DFT results

Experimentally, Ni3C (hexagonal, R-3c) has a formation enthalpy of 36 kJ/mol (298 K). DFT (r2SCAN) predicts that Ni3C in R-3c has a formation energy of 0.08 eV per atom.